r2SCAN meta-GGA predicts that monoclinic Y2Ge2O7 (C2/m) has a cell volume of 310.0 Å³, a number of formula units Z of 2 and a volume per atom of 14.09 Å³.
r2SCAN meta-GGA predicts that monoclinic MnIr2Se4 (C2/m) has a cell volume (14 atoms) of 279.9 Å³ and a volume per atom of 19.99 Å³.
r2SCAN meta-GGA predicts that monoclinic Li4Sr3Si2N6 (C2/m) has a volume of the unit cell of 365.4 Å³, a number of atoms in the cell of 30 and a volume per atom of 12.18 Å³.
DFT (PBEsol) predicts that tetragonal HfNb2N3 (I4/mmm) has a cell volume (12 atoms) of 130.4 Å³ and a volume per atom of 10.87 Å³.
optPBE-vdW gives InGaAl2P4 (Amm2) a unit cell volume of 357.5 Å³ and a number of formula units Z of 2.
HSE06 hybrid DFT predicts that monoclinic Ba2Lu2O5 (C2/m) has a cell volume V of 325.4 Å³ and a number of atoms in the cell of 18.
r²SCAN+rVV10 predicts that rock-salt KCl (Fm-3m) has a cell volume V (8 atoms) of 242.0 Å³.
r2SCAN meta-GGA predicts that tetragonal MnAu6In2 (P42/mnm) has a cell volume (18 atoms) of 326.2 Å³ and a volume per atom of 18.12 Å³.
MACE-MPA-0 (machine-learned potential) predicts that V3Fe2Pt (P3m1) has a volume of the conventional unit cell of 80.25 Å³ and a number of atoms in the cell of 6.
r2SCAN meta-GGA gives trigonal La3Pt4In2Ge2 (P-3m1) a conventional cell volume (11 atoms) of 255.3 Å³ and a volume per atom of 23.21 Å³.
DFT (PBEsol) predicts that rhombohedral Cu2Al3 (R-3m) has a unit cell volume (hexagonal axes, Z = 3) of 208.9 Å³.
PET-OMAD-S (machine-learned potential) gives monoclinic Ti4Mo (C2/m) a unit cell volume (Z = 2) of 160.9 Å³.
r2SCAN meta-GGA gives wolframite InTaO4 a volume of the unit cell (12 atoms) of 145.1 Å³ and a volume per atom of 12.09 Å³.
PET-OMat-S (machine-learned potential) predicts that orthorhombic HfMoPt4 (Pmmm) has a conventional cell volume (Z = 1) of 96.90 Å³.
DFT (PBEsol) predicts that tetragonal Rb2NaZrOF5 (I4mm) has a unit-cell volume (20 atoms) of 322.7 Å³ and a volume per atom of 16.14 Å³.
DFT (PBE) predicts that D022 TiAl3 (I4/mmm) has a volume of the unit cell of 127.4 Å³ and a number of atoms in the cell of 8.